DFT results

Task: estimate the PET-OMat-S (machine-learned potential) result for SnTe$_3$ (space group P4/nmm, #129).
Answer: volume of the conventional unit cell 262.0 Å³, number of formula units Z 2 and volume per atom 32.75 Å³

Task: estimate the MACE-MPA-0 (machine-learned potential) result for VZrN$_2$ (space group R$\bar{3}$m, #166).
Answer: volume of the conventional unit cell (hexagonal axes) 124.7 Å³ and number of formula units Z 3

Q: What does PBE give for SnFe$_2$ (space group Fd$\bar{3}$m, #227)?
A: The volume of the conventional unit cell is 356.2 Å³ and the number of atoms in the cell is 24.

Task: estimate the r2SCAN result for hexagonal Gd2O2S (space group P-3m1).
Answer: volume of the conventional unit cell (Z = 1) 85.85 Å³

Q: What does HSE06 give for Ta$_2$ZrC (space group C2/m, #12)?
A: The volume of the conventional unit cell (Z = 2) is 129.4 Å³ and the volume per atom is 16.18 Å³.

Task: estimate the r2SCAN result for MgSnO3 (space group R32).
Answer: volume of the conventional unit cell (hexagonal axes) 336.4 Å³, number of formula units Z 6 and volume per atom 11.21 Å³

Task: estimate the SevenNet-l3i5 (machine-learned potential) result for TiNaK$_2$OF$_5$ (space group I4mm, #107).
Answer: volume of the conventional unit cell (20 atoms) 305.1 Å³ and volume per atom 15.26 Å³

Task: estimate the PBEsol result for CuAu$_2$Pt$_3$ (space group C2/m, #12).
Answer: volume of the conventional unit cell 180.4 Å³ and number of formula units Z 2

Q: What does rVV10 give for Ga3AsSe3Te3 (space group R3m)?
A: The volume of the conventional unit cell (hexagonal axes, 30 atoms) is 773.6 Å³ and the volume per atom is 25.79 Å³.

Q: What does LDA give for VB (space group I4$_1$/amd, #141)?
A: The volume of the conventional unit cell (16 atoms) is 138.1 Å³.

Q: What does vdW-DF-cx give for Ti2AlC MAX phase (space group P63/mmc)?
A: The volume of the conventional unit cell (Z = 2) is 109.7 Å³.

Q: What does PBEsol give for InHf$_2$C MAX phase?
A: The volume of the conventional unit cell (Z = 2) is 138.1 Å³ and the volume per atom is 17.26 Å³.

Q: What does r²SCAN+rVV10 give for RbGaZrCl6 (space group P-31c)?
A: The volume of the conventional unit cell is 575.6 Å³ and the number of atoms in the cell is 18.

Q: What does HSE06 give for In$_3$AlP$_2$AsSb (space group P1, #1)?
A: The volume of the conventional unit cell is 215.8 Å³ and the number of atoms in the cell is 8.

Q: What does r2SCAN give for Ga2CrTeO8 (space group Cmmm)?
A: The volume of the conventional unit cell (Z = 2) is 245.5 Å³.

Task: estimate the HSE06 result for Ir8Li3ZnGe4 (space group I4/mmm).
Answer: volume of the conventional unit cell (Z = 2) 418.0 Å³

Task: estimate the SevenNet-l3i5 (machine-learned potential) result for SnGe$_2$Te$_3$ (space group P$\bar{3}$m1, #164).
Answer: volume of the conventional unit cell 174.2 Å³, number of atoms in the cell 6 and volume per atom 29.04 Å³

Q: What does r2SCAN give for Zn$_3$Mg$_2$Se$_3$S$_2$ (space group Cm, #8)?
A: The volume of the conventional unit cell is 454.4 Å³ and the number of formula units Z is 2.

Q: What does r2SCAN give for Al$_3$Ca$_2$Ge (space group P$\bar{6}$m2, #187)?
A: The volume of the conventional unit cell is 145.1 Å³ and the number of atoms in the cell is 6.

Q: What does PBEsol give for Al$_8$Cu$_2$RuCo (space group I4/mmm, #139)?
A: The volume of the conventional unit cell (Z = 2) is 379.7 Å³.

Q: What does PET-OMat-S (machine-learned potential) give for V3Ir5 (space group Amm2)?
A: The volume of the conventional unit cell is 224.1 Å³ and the number of atoms in the cell is 16.

Q: What does SG4 give for Cu$_5$Zn (space group P4/mmm, #123)?
A: The volume of the conventional unit cell (6 atoms) is 70.32 Å³.

Q: What does PBE give for RhLi (space group Pm$\bar{3}$m, #221)?
A: The volume of the conventional unit cell is 24.76 Å³, the number of atoms in the cell is 2 and the volume per atom is 12.38 Å³.

Task: estimate the r2SCAN result for NbWSi3C5 (space group P3m1).
Answer: volume of the conventional unit cell 115.7 Å³ and number of formula units Z 1

Q: What does PBEsol give for Au$_3$InO$_2$ (space group Pmma, #51)?
A: The volume of the conventional unit cell is 223.4 Å³, the number of atoms in the cell is 12 and the volume per atom is 18.62 Å³.

Q: What does PBEsol give for Rh$_2$YB$_2$ (space group Fddd, #70)?
A: The volume of the conventional unit cell (40 atoms) is 559.9 Å³.

Task: estimate the PBEsol result for In$_2$S$_3$ (space group Cc, #9).
Answer: volume of the conventional unit cell (Z = 4) 508.2 Å³

Task: estimate the r2SCAN result for YLa$_3$Ba$_3$O$_9$ (space group R3, #146).
Answer: volume of the conventional unit cell (hexagonal axes) 918.2 Å³ and number of atoms in the cell 48

Task: estimate the PBE result for NbTaN$_2$ (space group P3m1, #156).
Answer: volume of the conventional unit cell 52.79 Å³ and number of atoms in the cell 4

Task: estimate the PET-OMAD-S (machine-learned potential) result for AgIn3As2Se2 (space group P-4m2).
Answer: volume of the conventional unit cell 222.5 Å³, number of formula units Z 1 and volume per atom 27.81 Å³

Task: estimate the HSE06 result for Pb$_3$NbZr$_2$Mg$_6$ (space group C2/m, #12).
Answer: volume of the conventional unit cell 511.2 Å³, number of atoms in the cell 24 and volume per atom 21.30 Å³

Task: estimate the r²SCANh result for Sn$_8$PbBe$_7$As$_{16}$ (space group I$\bar{4}$, #82).
Answer: volume of the conventional unit cell 1488 Å³, number of atoms in the cell 64 and volume per atom 23.25 Å³